Computed values

Calculations on amorphous Ge28Te37Se35 with r²SCAN with HSE06's shift (remark: a learned potential made the glass; this method failed a lab check: Tauc gap, between like materials) yield a computed Tauc gap of 0.876 eV.

Calculations on amorphous Hf66Al22Zr12 oxide with r²SCAN with HSE06's shift (remark: a learned potential made the glass) yield a computed Tauc gap of 5.437 eV and a refractive index n at λ = 633 nm of 2.026.

With r²SCAN with HSE06's shift, we obtain for amorphous SiCaON (21.9 at.% Si, 18.6 at.% Ca, 53.5 at.% O and 5.9 at.% N) (remark: a learned potential made the glass) a computed Tauc gap of 5.688 eV and a refractive index n at λ = 633 nm of 1.687.

With r²SCAN with HSE06's shift, we obtain for amorphous Al39Hf32Zr29 oxide (remark: a learned potential made the glass) a computed Tauc gap of 5.434 eV and a refractive index n at λ = 633 nm of 1.971.

Calculations on amorphous germanium bismuth aluminum oxide (Bi/(Ge+Bi+Al) = 0.2, Al/(Ge+Bi+Al) = 0.06) with r²SCAN with HSE06's shift (remark: a learned potential made the glass) yield a computed Tauc gap of 4.605 eV and a refractive index n at λ = 633 nm of 1.842.

With r²SCAN with HSE06's shift, we obtain for amorphous silicon aluminum germanium oxide (Al/(Si+Al+Ge) = 0.23, Ge/(Si+Al+Ge) = 0.05) (remark: a learned potential made the glass) a computed Tauc gap of 6.088 eV and a refractive index n at λ = 633 nm of 1.506.

Calculations on amorphous hafnium silicon yttrium oxide (Si/(Hf+Si+Y) = 0.39, Y/(Hf+Si+Y) = 0.05) with r²SCAN with HSE06's shift (remark: a learned potential made the glass) yield a computed Tauc gap of 5.795 eV and a refractive index n at λ = 633 nm of 1.867.

Calculations on amorphous aluminum silicon boron oxide (Si/(Al+Si+B) = 0.26, B/(Al+Si+B) = 0.19) with r²SCAN with HSE06's shift (remark: a learned potential made the glass) yield a computed Tauc gap of 6.330 eV and a refractive index n at λ = 633 nm of 1.578.